First-principles data

formula  space group  method  remark  result
CuAg₂C₃N₃S₃  Cm  PET-OMAD-S (machine-learned potential)  -  cell volume V (Z = 2) 474.0 Å³; volume per atom 19.75 Å³
Hg₄ICl₇  Pm  DFT (LDA)  doubtful  conventional cell volume 309.6 Å³; number of formula units Z 1
Zn₁₆GeSi₁₅As₁₆P₁₆  C2  r2SCANh  -  conventional cell volume (128 atoms) 2579 Å³
K₂Li₄SbAs  Pmm2  PBE0-1/3  -  unit cell volume 201.5 Å³; number of atoms in the cell 8
TaNbP2  P-6m2  RPBE  -  unit cell volume 64.69 Å³; number of atoms in the cell 4
Ca₂Au₂Cu₃ intermetallic  C2/m  DFT (r2SCAN)  -  volume of the conventional unit cell (Z = 2) 264.0 Å³
Ac2Fe2O3Se2  I4/mmm  DFT (r2SCAN)  -  unit cell volume (Z = 2) 330.5 Å³
La3Ge4Si2  C2/m  DFT (r2SCAN)  -  cell volume V (18 atoms) 419.9 Å³; volume per atom 23.33 Å³
Co₂F₇ (cobalt fluoride)  C2/c  r2SCAN+U  -  cell volume 479.9 Å³; number of atoms in the cell 36; volume per atom 13.33 Å³
Ag₂ZnGa intermetallic  P4/mmm  DFT (r2SCAN)  -  volume of the unit cell 64.84 Å³; number of formula units Z 1
Nb₂TaCN₂  P3m1  DFT-PBEsol  -  unit-cell volume (6 atoms) 65.01 Å³
La₂PdNiSb₂ (lanthanum palladium nickel antimonide)  P-6m2  GAM  doubtful: it relaxed to a cell whose proportions differ from the given one's by over 8%  unit cell volume 150.3 Å³; number of formula units Z 1
Tl₂₃Cd(P₂O₇)₆  R3  DFT (r2SCAN)  -  unit cell volume (hexagonal axes) 7876 Å³; number of formula units Z 6
cristobalite-type GeO₂  P4₁2₁2  r2SCAN+rVV10  -  conventional cell volume (Z = 4) 167.8 Å³; volume per atom 13.98 Å³
MgZnSn₂As₄ (magnesium zinc tin arsenide)  I-4  r2SCAN+D3(BJ)-ATM  -  unit cell volume (16 atoms) 418.0 Å³
Ag₆In₂BiSb (silver indium bismuth antimonide)  P-6m2  optPBE-vdW  -  unit cell volume 241.0 Å³; number of atoms in the cell 10; volume per atom 24.10 Å³
ordered Cd₀.₅Zn₀.₅S  P3m1  DFT-PBEsol  -  cell volume (4 atoms) 87.56 Å³
CaFe₃O₆ (calcium iron oxide)  C2/m  DFT (r2SCAN)  -  cell volume V 252.2 Å³; number of atoms in the cell 20
Y₃TaS₇ (yttrium tantalum sulfide)  Cmcm  DFT-PBEsol  -  unit cell volume 985.3 Å³; number of formula units Z 4
HfSiGe2  P-4m2  DFT (r2SCAN)  -  conventional cell volume 98.99 Å³; number of formula units Z 1
InGa3As4  Pm  SG4  -  cell volume V 190.9 Å³; number of formula units Z 1
OsSb2Te  P21/c  r2SCAN+rVV10  -  unit cell volume (Z = 8) 811.5 Å³
BaPbRu₂O₆ (barium lead ruthenium oxide)  P3m1  DFT (r2SCAN)  -  volume of the conventional unit cell 147.6 Å³; number of formula units Z 1; volume per atom 14.76 Å³
HfTi3N2  P4mm  hybrid DFT (HSE06)  -  unit cell volume (6 atoms) 77.40 Å³; volume per atom 12.90 Å³